DFT results

Experiment gives Sr2LaSbO6 (cubic, Fm-3m) a density of 5.91 g/cm³. At the r²SCAN level, rhombohedral Sr2LaSbO6 (R-3, No. 148) shows an energy above hull of 12 meV/atom, a cohesive energy of 5.55 eV/atom, a density of 5.80 g/cm³ and a formation energy with spin-orbit coupling of -2.836 eV/atom.